Calculated properties

At the r2SCAN level, PbSiS4 (I-4) shows a volume of 26.6 Å³ per atom.

According to r²SCAN and r²SCAN+rVV10, SrAs2O4 (C2) has a static permittivity of 7.0.

At the r²SCAN with HSE06 band edges level, Li on Sr's site in Sr2CaWO6 (P21/c) shows a zero phonon line (electron capture at charge 0) of 3.30 eV, a relaxation energy (electron capture at charge 0) of 1.47 eV, a mean phonon energy (electron capture at charge 0) of 54 meV, a lower bound on the Huang Rhys factor (electron capture at charge 0) of 27.2, a classical barrier to nonradiative capture (electron capture at charge 0) of 0.57 eV and an emission peak if radiative (electron capture at charge 0) of 1.83 eV.

At the r2SCAN level, LaIn(AsO4)2 (I-4) shows a strongest infrared line of 754 cm-1, a strongest infrared line's intensity of 2708 km/mol, a total infrared intensity of 8719 km/mol and a highest polar longitudinal frequency of 868 cm-1.

According to PBEsol, magnesium lanthanum silicide (Mg₄LaSi₃) (P4/mmm, #123) has a lowest optical phonon at the zone centre (negative if imaginary) of 105.8 cm⁻¹, a resistivity from phonons at 300 K (in the basal plane) of 35.32 μΩ cm, a resistivity from phonons at 300 K (along c) of 15.80 μΩ cm, an electron-phonon coupling constant λ of 0.224 and an electrons' mean free path at 300 K of 11.08 nm.

At the r2SCAN level, HgAl2S4 (I-4) shows a highest phonon frequency of 494 cm-1, a highest longitudinal phonon frequency at gamma of 494 cm-1, a mean phonon frequency of 249 cm-1, a Debye temperature of the mean phonon frequency of 477 K, a widest phonon gap of 25 cm-1 and a zero point energy of 46.3 meV/atom.

At the r²SCAN+U level, iron titanium oxide (Fe₅Ti₃O₁₂) (P1, #1) shows a mean electron mass of 16.00 electron masses.

According to HSE06, Pd₂Br₅Cl (Amm2, #38) has a sizes of the largest moments within atomic spheres (Pd) of 0.57 μB, a sizes of the largest moments within atomic spheres (Br) of 0.12 μB and a sizes of the largest moments within atomic spheres (Cl) of 0.12 μB.

At the r2SCAN level, intermetallic Mn₅Fe (P6̄2m, #189) shows a volume of 10.3 Å³ per atom.

At the r2SCAN level, intermetallic Y₅ZrIr₆ (Cmmm, #65) shows a bulk modulus of 147 GPa.

According to HSE06, a Cu interstitial in glassy Hf₁₈.₁₈Si₁₈.₁₈N₁₈.₁₈O₄₅.₄₅ (at.%) (remark: this method failed its lab check in oxides; a learned potential made the glass) has a standard deviation over sites of the transition level above valence band (+2/+1) of 0.54 eV, a standard deviation over sites of the transition level above valence band (+1/0) of 0.52 eV, a standard deviation over sites of the transition level above valence band (0/-1) of 0.46 eV and a standard deviation over sites of the transition level above valence band (+1/-1) of 0.46 eV.

At the r²SCAN+rVV10 with HSE06 band edges level, cubic SnF₃(111) grown on trigonal InSiTe₃(0001) shows a valence offset (film less substrate) of -1.60 eV and a conduction offset (film less substrate) of 1.50 eV.

According to r²SCAN+U, nickel titanium oxide (Ni₇Ti₉O₂₄) (P1, #1) has an energy of formation of -2.56 eV per atom.

At the r²SCAN+U level, BaV(BO₃)₂ (R3̄, #148) shows an energy above hull of 41 meV/atom and a density of 4.30 g/cm³.

At the HSE06 level, barium lanthanum selenide (BaLa₃Se₄) (P6₃/mmc, #194) shows a calculated band gap of 0.00 eV.

According to r²SCAN+rVV10, the neutral O vacancy in thallium actinium oxide (TlAc₃O₃) (C2/m, #12) (O-rich) has a defect formation energy of 5.98 eV.

According to DD-RSH-CAM, P incorporated on the S sublattice (next to 2 Ac, 1 La and 3 Rb) in rubidium actinium lanthanum sulfide (Rb₂AcLaS₄) (P2/m, #10) (1 in 16) has a calculated gap between filled and empty levels of 2.040 eV, a net spin moment of the cell of 1 μB and a largest spin moment on one atom of 0.653 μB.

At the N12 level, intermetallic Pd₂CuIn (I4/mmm, #139) shows an energy of formation of -0.46 eV per atom.

At the r2SCAN level, zirconium nickel phosphide (Zr₄NiP) (P4/mcc, #124) shows a states at the Fermi level per eV per atom of its element (Zr 4d) of 0.98, a states at the Fermi level per eV per atom of its element (Ni 3d) of 0.31 and a states at the Fermi level per eV per atom of its element (P 3p) of 0.11.

At the PBEsol level, a (210)-oriented surface of iron gallium sulfide (Fe₄GaS₈) (F4̄3m, #216) (no spin) shows a surface energy of 0.48 J/m².

At the r2SCAN level, intermetallic LaCu₃Ga₂ (P6₃/mmc, #194) shows an electrons per atom (filled shells, Ga 4s) of 1.3, a band centre from the Fermi level (filled shells, Ga 4s) of -6.48 eV, an electrons per atom (filled shells, Ga 4p) of 2.5 and a band centre from the Fermi level (filled shells, Ga 4p) of -2.65 eV.

At the r²SCAN-L level, intermetallic Rh₂ZnPdBi₈ (I4/mmm, #139) shows a volume of 26.5 Å³ per atom.

At the r2SCAN level, chalcopyrite BeSnP₂ shows a mean Bader basin volume (Be) of 2.4 Å³, a mean Bader basin volume (Sn) of 21.2 Å³ and a mean Bader basin volume (P) of 28.0 Å³.

At the r2SCAN level, K₃TcO₂(CN)₄ (P1̄, #2) shows an elastic constant (C44) of 9.7 GPa, an elastic constant (C55) of 9.1 GPa, an elastic constant (C66) of 6.9 GPa, an elastic constant (C14) of -1.5 GPa, an elastic constant (C15) of 2.8 GPa and an elastic constant (C16) of 3.0 GPa.

According to PBEsol, magnesium scandium oxide (MgSc₃O) (Cmcm, #63) has a volume of 17.9 Å³ per atom.

According to r²SCAN+U, CoAl(BO3)2 (P2/c) has a share of the heat-carrying phonons' scattering that is by four-phonon collisions at 300 K by the Boltzmann equation in r2SCAN+U of 1.8 %.

According to MS-PBEl, MoNbCN (C2/m, #12) has a density of states within about 0.2 eV of the Fermi level of 0.456 states/eV per atom.

According to r2SCAN, Sc₆SiP₂Se₃ (C2/m, #12) has a calculated band gap of 0.00 eV.

According to r2SCAN, Sr₂Pt₄SbAs₃ (P4̄m2, #115) has an electrons per atom (filled shells, As 4s) of 1.7, a band centre from the Fermi level (filled shells, As 4s) of -11.61 eV, an electrons per atom (filled shells, As 4p) of 3.7 and a band centre from the Fermi level (filled shells, As 4p) of -4.23 eV.

At the r2SCAN level, Y₂Ag₃SbSe₆ (C2/m, #12) shows a bulk modulus of 62 GPa.

At the r²SCAN+rVV10 level, a neutral S vacancy in InSbS (C2/m) (S-rich) shows a unrelaxed formation energy of 3.03 eV and a change of net moment of 0.0 μB.

At the r2SCAN level, intermetallic SrIrIn₂ (Cmcm, #63) shows a colour CIELAB (L*) of 75, a colour CIELAB (a*) of 3, a colour CIELAB (b*) of 3 and a colour CIELAB (C*) of 4.